Simulation summary

Task: estimate the OFR2 result for Heusler Ni2HfAl (space group Fm-3m).
Answer: total spin moment per formula unit 0.00 μB

Task: estimate the r2SCAN meta-GGA result for YbSn (space group P4/mmm, tetragonal).
Answer: total spin moment per formula unit 0.00 μB

Task: estimate the DFT (PBEsol) result for CoAl₆Sn₂ (space group P6̄2m, hexagonal).
Answer: total spin moment per formula unit 0.00 μB

Q: What does r2SCAN meta-GGA give for CaBe₂AsP (space group P2/m, monoclinic)?
A: The total spin moment per formula unit is 0.00 μB.

Task: estimate the r2SCAN meta-GGA result for Y₂HfN₂Se₂ (space group I4₁/acd, tetragonal).
Answer: total spin moment per formula unit 0.00 μB

Task: estimate the r2SCAN meta-GGA result for Ta₄Si₃ (space group Cmcm, orthorhombic).
Answer: total spin moment per formula unit 0.00 μB

Q: What does r2SCAN meta-GGA give for ZrAl₄C₄ (space group P3̄m1, trigonal)?
A: The total spin moment per formula unit is 0.00 μB.

Task: estimate the HSE06 hybrid DFT result for Pt6Ir4AlCo (space group Amm2) (remark: not the ground state).
Answer: total spin moment per formula unit 7.20 μB

Q: What does r2SCAN meta-GGA give for C1b MnCoSb (remark: doubtful)?
A: The total spin moment per formula unit is 3.13 μB.

Task: estimate the HSE06 hybrid DFT result for Cr₂O₃ (space group Immm, orthorhombic) (remark: not the ground state).
Answer: total spin moment per formula unit 6.0 μB

Q: What does SCAN+rVV10 give for TiRuFeAl (space group F4̄3m, cubic) (remark: other calculations of this phase find no net moment)?
A: The total spin moment per formula unit is 0.87 μB.

Task: estimate the DFT (PBEsol) result for Y2ZrCo2 (space group P4/mbm).
Answer: total spin moment per formula unit 0.00 μB

Task: estimate the r2SCAN meta-GGA result for Na2LiAlF6 (space group R-3).
Answer: total spin moment per formula unit 0.00 μB

Task: estimate the r2SCAN+U+rVV10 result for MnVO3(SO4) (space group P1).
Answer: total spin moment per formula unit 0.00 μB

Task: estimate the r2SCAN meta-GGA result for YbIrH₃ (space group Pm3̄m, cubic).
Answer: total spin moment per formula unit 0.00 μB

Task: estimate the r2SCAN meta-GGA result for Pd₂PtCu₄ (space group P1̄, triclinic).
Answer: total spin moment per formula unit 0.00 μB

Task: estimate the r2SCAN meta-GGA result for HfFeB4 (space group Cmmm).
Answer: total spin moment per formula unit 0.00 μB

Q: What does DFT (PBEsol) give for MnFe₃PdNi₃ (space group Imm2, orthorhombic) (remark: another spin order may be lower)?
A: The total spin moment per formula unit is 12.76 μB.

Task: estimate the HSE06 hybrid DFT result for HfNb4O8 (space group P63/mmc).
Answer: total spin moment per formula unit 0.00 μB

Task: estimate the HISS result for SrGdZn₂Ga₂ (space group P3̄m1, trigonal) (remark: another spin order may be lower).
Answer: total spin moment per formula unit 7.11 μB

Q: What does r2SCAN meta-GGA give for LaIn2 (space group P6/mmm)?
A: The total spin moment per formula unit is 0.00 μB.

Task: estimate the r2SCAN meta-GGA result for Tl₃Ga₅O₁₂ (space group P2₁, monoclinic).
Answer: total spin moment per formula unit 0.00 μB

Task: estimate the r2SCAN meta-GGA result for Ba₂LaTaO₆ (space group P2₁/c, monoclinic).
Answer: total spin moment per formula unit 0.00 μB

Q: What does r2SCAN+rVV10 give for FeCl₃ (space group P1̄, triclinic)?
A: The total spin moment per formula unit is 0.00 μB.

Q: What does r2SCAN meta-GGA give for MgZn₂Ge₆As₈ (space group P4₃32, cubic)?
A: The total spin moment per formula unit is 0.00 μB.

Task: estimate the r2SCAN meta-GGA result for Ni₂NbSn (space group Fm3̄m, cubic).
Answer: total spin moment per formula unit 0.00 μB

Q: What does r2SCAN meta-GGA give for Fe₅Co₄Pt (space group P4/mmm, tetragonal) (remark: another spin order may be lower)?
A: The total spin moment per formula unit is 22.38 μB.

Q: What does r2SCAN+U give for NiVO(AsO₄) (space group C2/c, monoclinic) (remark: the magnetic order is undecided)?
A: The total spin moment per formula unit is 4.0 μB.

Task: estimate the r2SCAN+U result for Mn₅Fe₂O₈ (space group I4̄m2, tetragonal).
Answer: total spin moment per formula unit 5.00 μB

Task: estimate the DFT (PBE) result for DyGa2 (space group P6/mmm) (remark: other calculations of this phase find no net moment).
Answer: total spin moment per formula unit 4.76 μB

Q: What does DFT (PBEsol) give for V₂Fe₃Si (space group P6₃/mmc, hexagonal) (remark: other calculations of this phase find no net moment)?
A: The total spin moment per formula unit is 4.58 μB.

Task: estimate the r2SCAN meta-GGA result for CsZnAlSe₃ (space group C222₁, orthorhombic).
Answer: total spin moment per formula unit 0.00 μB